Simulation summary

We ran DFT (r2SCAN) on La2PdAuGe2 (P-6m2) and found that its states at the Fermi level is 0.34 per eV per atom.
We ran r²SCAN+rVV10 on C6H14N8O10S (C2/c) and found that its field gradient Vzz (S) is -1.47 ×10²¹ V/m², its field gradient's asymmetry (S) is 0.70, its quadrupole coupling size (S) is 2.47 MHz and its highest NQR line (S) is 1.33 MHz.
When the SrN6(010) surface (Fddd) (11.5 Å film) is calculated with TPSS (remark: doubtful: it includes the strain energy of another functional's geometry), the surface energy is 0.26 J/m².
We ran DFT (r2SCAN) on NbZn3Ga3 (R-3m) and found that its field gradient Vzz (Nb) is -1.27 ×10²¹ V/m², its field gradient's asymmetry (Nb) is 0.00, its quadrupole coupling size (Nb) is 9.79 MHz, its highest NQR line (Nb) is 1.63 MHz, its field gradient Vzz (Zn) is -8.20 ×10²¹ V/m² and its field gradient's asymmetry (Zn) is 0.55.
When hole-type charge carriers in CaGa2Se2S2 (Cccm) is calculated with HSE06 + SOC, the Seebeck coefficient at 300 K (doping 1e+18 per cm³) is 528 μV/K, the Seebeck coefficient at 300 K (doping 1e+19 per cm³) is 332 μV/K, the Seebeck coefficient at 300 K (doping 1e+20 per cm³) is 151 μV/K and the Seebeck coefficient at 300 K (doping 1e+21 per cm³) is 40 μV/K.
We ran DFT (r2SCAN) on Eu4MgTi3O12 (P-1) and found that its resistivity times mean free path along worst axis is 173 ×10⁻¹⁶ Ω m² and its spin polarisation of current is 100 %.
When MnHf(SO4)3 (R3c) is calculated with r²SCAN+U, the electrons per atom (filled shells, Mn 3d) is 5.1, the band centre from the valence band top (filled shells, Mn 3d) is -1.45 eV, the electrons per atom (filled shells, Hf 5d) is 1.7, the band centre from the valence band top (filled shells, Hf 5d) is -5.74 eV, the electrons per atom (filled shells, S 3p) is 1.2 and the band centre from the valence band top (filled shells, S 3p) is -7.26 eV.
When TlNiNpSe3 (P2_1/m) is calculated with r²SCAN+rVV10, the mean Bader basin volume (Tl) is 30.0 Å³, the mean Bader basin volume (Ni) is 13.3 Å³, the mean Bader basin volume (Np) is 20.8 Å³ and the mean Bader basin volume (Se) is 31.6 Å³.
We ran r²SCAN+rVV10 shifted to the HSE06 gap on PbHgI2 (R3m) and found that its refractive index at long wavelengths is 2.51, its electronic permittivity is 6.32, its refractive index at 589 nm is 2.78, its birefringence at long wavelengths is 0.091, its birefringence at 589 nm is 0.148 and its onset of direct absorption at 1 per μm is 2.77 eV.
We ran r²SCAN+rVV10 on CsZr8Si8Sb4Te4 (Cmmm) and found that its bulk modulus is 57 GPa.
When Ca2LaAuTe4 (P2/m) is calculated with DFT-PBEsol, the formation energy is -1.16 eV per atom.
When Cs4BeH6 (Cm) is calculated with r²SCAN+rVV10, the energy above hull is 60 meV/atom, the cohesive energy is 2.22 eV/atom and the density is 3.40 g/cm³.
We ran DFT (r2SCAN) on AgAl7 (P-1) and found that its interband ε2 (3 eV) is 9.8 and its interband ε2 (5 eV) is 2.0.
When La2NiAu3Al4 (P-4m2) is calculated with DFT (r2SCAN), the plasma frequency is 4.22 eV, the rms Fermi velocity is 4.82 ×10⁵ m/s, the resistivity times mean free path is 13.9 ×10⁻¹⁶ Ω m², the lowest plasma frequency is 2.75 eV, the highest plasma frequency is 4.79 eV and the resistivity times mean free path along best axis is 10.8 ×10⁻¹⁶ Ω m².
When Ir11Zn6B5 (Pmm2) is calculated with DFT (r2SCAN), the mean Bader basin volume (Ir) is 16.6 Å³, the mean Bader basin volume (Zn) is 10.1 Å³ and the mean Bader basin volume (B) is 6.0 Å³.
When Tm2Ni2Sn (P4/mbm) is calculated with DFT (r2SCAN), the resistivity times mean free path along worst axis is 19.8 ×10⁻¹⁶ Ω m².